First-principles data

formula & symmetry & functional & remark & result \\
\hline
BaCaZnMg & F-43m & r2SCAN meta-GGA & - & cell volume V 523.5 Å³; number of formula units Z 4 \\
Si3GeO8 & Pmmm & DFT (PBEsol) & - & volume of the conventional unit cell 99.02 Å³; number of atoms in the cell 12 \\
Pb2BiTaO6 & Fm-3m & SevenNet-l3i5 (machine-learned potential) & - & conventional cell volume 636.5 Å³; number of formula units Z 4 \\
GaAlAs2 & Pmn21 & r2SCAN meta-GGA & - & unit-cell volume (8 atoms) 182.6 Å³; volume per atom 22.83 Å³ \\
MnNi3Ga2 & P-3m1 & HSEsol & - & unit cell volume 71.70 Å³; number of formula units Z 1; volume per atom 11.95 Å³ \\
Fe2BiSbO8 & Immm & r²SCAN+rVV10 & not the ground state & unit cell volume (24 atoms) 275.9 Å³ \\
MnAl (manganese aluminum) & Pm-3m & WC & - & unit-cell volume 24.81 Å³; number of formula units Z 1 \\
PtS (platinum monosulfide) & R3m & DFT (PBEsol) & - & cell volume V (hexagonal axes) 298.2 Å³; number of atoms in the cell 18 \\
L12 NbCo3 & Pm-3m & r²SCAN+rVV10 & - & unit cell volume (4 atoms) 46.34 Å³ \\
LaAgSe & P4/nmm & PET-MAD-S 1.6 (machine-learned potential) & - & unit-cell volume 176.0 Å³; number of atoms in the cell 6 \\
InS (indium monosulfide) & P63/mmc & PBE+D3(BJ) & - & unit-cell volume (Z = 4) 210.8 Å³; volume per atom 26.36 Å³ \\
In2Al2NAs3 & R3m & PET-OMat-S (machine-learned potential) & - & volume of the conventional unit cell (hexagonal axes, 24 atoms) 551.4 Å³ \\